DFT results

Q: What does r2SCAN+U give for Ni2CoV2O8 (Cmce)?
A: The bulk modulus is 138 GPa.

Q: What does r2SCAN+U give for K3O8V3 (P-3m1)?
A: The bulk modulus is 60 GPa.

Task: estimate the DFT (r2SCAN) result for Tb2Tl (Pmmn).
Answer: bulk modulus 58 GPa

Task: estimate the DFT (r2SCAN) result for Co5GaMn4 (P4/mmm).
Answer: bulk modulus 191 GPa